DFT results

[r2SCAN] trigonal lithium thallium oxide (LiTlO2) (P3m1, no. 156): magnetic moment per formula unit = 0.00 μB
[r2SCAN] cubic scandium sulfide (Sc3S4) (Pm-3m, no. 221): total spin moment = 0.00 μB per formula unit
[r2SCAN] tetragonal potassium cobalt germanide (KCo2Ge2) (I4/mmm, no. 139): net magnetic moment = 0.00 μB/formula unit
[LDA] rhombohedral Co3 Ge1 Ru1 Si3 (R3, no. 146) (remark: another spin order may be lower): net magnetic moment = 0.61 μB/formula unit
[r2SCAN] monoclinic P1 Pb1 Se3 (P2_1/c, no. 14): magnetic moment = 0.00 μB per formula unit
[r2SCAN+U+rVV10] trigonal Br8 Cr1 Cs1 Ge2 (P-3, no. 147): magnetic moment = 3.0 μB/formula unit
[PBE] ScV2Si2 (I4/mmm): magnetic moment = 0.00 μB/formula unit
[r2SCAN] trigonal intermetallic Li3TbBi2 (P-3m1, no. 164) (remark: other calculations of this phase find no net moment): magnetic moment = 5.95 μB/formula unit
[optB86b-vdW] hexagonal Ge1 Se1 (P6_3mc, no. 186): magnetic moment = 0.00 μB/formula unit
[r2SCAN] Mn3MoO6 (R-3): total magnetic moment per formula unit = 15.0 μB
[HSE06] tetragonal Ca1 Cu1 F1 S1 (P4/nmm, no. 129): total magnetic moment per formula unit = 0.00 μB
[r2SCAN+SOC] cubic intermetallic NiFe (Pm-3m, no. 221): magnetic moment per formula unit = 3.82 μB
[r2SCAN+rVV10] tetragonal BiOCl (P4/nmm, no. 129): total spin moment per formula unit = 0.00 μB
[r2SCAN] AuCu3-type YPt3: net magnetic moment per formula unit = 0.00 μB
[PBE+U] tetragonal B2 Ca1 Co2 O6 (I4cm, no. 108): total magnetic moment per formula unit = 0.00 μB
[r2SCAN] hexagonal thulium nickel arsenide (Tm2Ni12As7) (P-6, no. 174) (remark: 4f moments left out): magnetic moment per formula unit = 0.00 μB